DFT results

* Mg2PBr [P-6m2]: PBE cell volume V (4 atoms) 99.96 Å³
* TaW2Mo5 [P42/mmc]: r2SCAN cell volume V (16 atoms) 255.0 Å³, volume per atom 15.94 Å³
* KCoFeSe2 [I-4m2]: r2SCAN conventional cell volume 209.3 Å³, number of formula units Z 2
* Li2HgOF2 [Cmc21]: r2SCAN unit cell volume (Z = 4) 320.4 Å³, volume per atom 13.35 Å³
* SnTiO4 [P312]: r2SCAN unit-cell volume 295.0 Å³, number of formula units Z 2, volume per atom 24.58 Å³
* TaWB2 [Pm]: MACE-MPA-0 (machine-learned potential) unit cell volume 43.63 Å³, number of atoms in the cell 4
* Ga4As3Sb [Amm2]: PBE unit-cell volume (16 atoms) 407.7 Å³
* Hf21TlGeC14Sb13 [R3]: r2SCAN unit-cell volume (hexagonal axes) 3099 Å³, number of formula units Z 3, volume per atom 20.66 Å³
* V2Rh3 [Immm]: PBEsol cell volume V (10 atoms) 133.1 Å³
* CuBiSe2 [P3m1]: PBEsol unit-cell volume (4 atoms) 104.2 Å³
* Be2GeO4 [Pmn21]: r2SCAN unit cell volume 130.9 Å³, number of atoms in the cell 14, volume per atom 9.350 Å³
* Na2Li4Ac2BiSb3 [Cm]: r2SCAN cell volume (24 atoms) 632.4 Å³, volume per atom 26.35 Å³
* ScHf2Zr2 [C2/m]: HSE06 cell volume 234.1 Å³, number of formula units Z 2
* Sn5C [P3m1]: LDA volume of the conventional unit cell (6 atoms) 160.8 Å³
* iridium trisilicide [P63mc]: r2SCAN volume of the conventional unit cell 123.4 Å³, number of atoms in the cell 8, volume per atom 15.43 Å³
* CrMoO6 [Cmmm]: PET-MAD-S 1.6 (machine-learned potential) unit cell volume 659.0 Å³, number of formula units Z 6
* Ni2V2O7 [C2/m]: r2SCAN+U unit cell volume (22 atoms) 259.6 Å³
* TaRu5Si4 [P4/mmm]: SOGGA unit cell volume 128.1 Å³, number of atoms in the cell 10
* Bi4Ta6Nb14O13 [P4/mmm]: r2SCAN unit cell volume 559.1 Å³, number of atoms in the cell 37
* Ti4Co7Si6 [Im-3m]: MACE-MPA-0 (machine-learned potential) unit cell volume (34 atoms) 413.8 Å³
* VCoAs [F-43m]: r2SCAN unit cell volume 166.9 Å³, number of formula units Z 4, volume per atom 13.91 Å³
* TaNbAs2 [Pc]: LAK volume of the conventional unit cell 144.4 Å³, number of formula units Z 2
* Pb2Sn2SeSTe2 [Pm]: PBE0-1/3+SOC unit cell volume 249.0 Å³, number of atoms in the cell 8, volume per atom 31.13 Å³
* RbAgO2 [Cmcm]: AM05 unit-cell volume (Z = 4) 348.7 Å³
* La2AuAs [Cmcm]: r2SCAN+rVV10 unit cell volume (16 atoms) 457.3 Å³
* PdAuCu2 [R3m]: PBEsol unit cell volume (hexagonal axes) 165.6 Å³, number of atoms in the cell 12
* tetragonal thallium indium diselenide: AM05 volume of the unit cell (16 atoms) 447.5 Å³
* CsMgP [P4/nmm]: HSE06 unit-cell volume (6 atoms) 177.2 Å³
* Mg2CdZnS4 [P-4m2]: r2SCAN volume of the conventional unit cell (8 atoms) 180.1 Å³
* Ta4Ag [I4/mmm]: SevenNet-l3i5 (machine-learned potential) (remark: doubtful: it relaxed to a cell whose proportions differ from the given one's by over 8%) unit cell volume (Z = 2) 183.4 Å³
* AlVO3 [Pm-3m]: vdW-DF cell volume 49.09 Å³, number of atoms in the cell 5, volume per atom 9.818 Å³
* Ni2CuInSb [P3m1]: MACE-MPA-0 (machine-learned potential) conventional cell volume (5 atoms) 81.06 Å³